First-principles data

Formula; Symmetry; System; Method; Remark; Energy of formation [eV per atom]; lab value
Sn2ZnCa2; C2/m, monoclinic; -; DFT-r2SCAN; -; -0.62; -
GaLi3Fr2O4; Ibam, orthorhombic; -; DFT-r2SCAN; -; -1.86; -
RhBiBr6; C2, monoclinic; -; r²SCAN+rVV10; -; -0.66; -
ZrPt3SSe7; Cm; -; r²SCAN+rVV10; -; -0.70; -
Ge3Si7; R3m; -; DFT-r2SCAN; -; 0.01; -
CmPS3; P21/c, monoclinic; -; r²SCAN+rVV10; -; -1.27; -
Cr2Ni2Ge2O9; P-3c1, trigonal; -; r²SCAN+U; -; -1.84; -
Hf3MgO4; Pm-3m, cubic; -; DFT-PBEsol; -; -2.12; -
Pt6Pd2B; Fm-3m, cubic; -; DFT-r2SCAN; -; -0.10; -
Sn5Co2Lu2La2; Cm, monoclinic; -; DFT-PBEsol; -; -0.59; -
PbGeSi6; R3m; -; PET-MAD-S 1.6 (machine-learned potential); -; 0.17; -
ordered PbSe0.8Te0.2; R3m, rhombohedral; -; r²SCAN+rVV10; -; -0.40; -
TaBa2Li3N4; C2/c, monoclinic; -; DFT-r2SCAN; -; -1.08; -
C15H18ClNO2; P-1; -; r²SCAN+rVV10; -; -0.21; -
Zr3ScP2; I4mm, tetragonal; -; DFT (LDA); doubtful: it includes the strain energy of another functional's geometry; -1.14; -
MgGa2Cl6; C2/c; -; r²SCAN+rVV10; -; -1.52; -
Ca2Pd6Al; Fm-3m; -; DFT-r2SCAN; -; -0.71; -
Fe2NbB2; I4/mmm, tetragonal; -; DFT-r2SCAN; -; -0.44; -
V2IrO6; P321, trigonal; -; DFT-r2SCAN; -; -2.03; -
Ir3Ni; I4/mmm, tetragonal; -; DFT-r2SCAN; -; 0.01; -
Cu3VO4; I-42m; -; r²SCAN+U; -; -1.34; -
TaWTi2C4; R3m; -; vdW-DF3-opt1; -; -0.67; -
Zr6IrSb2; P-62m; -; vdW-DF-cx; doubtful: it includes the strain energy of another functional's geometry; -0.71; -
FexCd1−xPt (x = 0.25); P4/mmm, tetragonal; random alloy; DFT-r2SCAN; -; -0.34; -
Ru2GaSr6O12; C2/m, monoclinic; -; DFT-r2SCAN; -; -2.48; -
Ti2CdI4; C2/m; -; DFT-r2SCAN; -; -0.72; -
PuNpSc2O8; Cmmm, orthorhombic; -; r²SCAN+U; -; -3.45; -
SO3; Ama2, orthorhombic; -; r²SCAN+rVV10; -; -1.13; SO3 (beta, P21/c): formation enthalpy = -454.51 kJ/mol
Cu3Au-type Rh3Hf; -; -; HSEsol; -; -0.93; -
Li2CdGeS3Se; Cm; -; AM05; doubtful: it includes the strain energy of another functional's geometry; -0.78; -
SnPuRbCl6; P312, trigonal; -; r²SCAN+U; -; -1.96; -
Sn2PbS2Se; Cmc21, orthorhombic; -; LAK; doubtful: it includes the strain energy of another functional's geometry; -0.53; -